Calculated properties

At the r2SCAN level, AgSc3S4Cl2 (space group C2/m) shows a net magnetic moment of 0.00 μB per formula unit.
According to PBE+U, RbKCo2F6 (space group P4/mmm) has a magnetic moment of 0.00 μB/formula unit.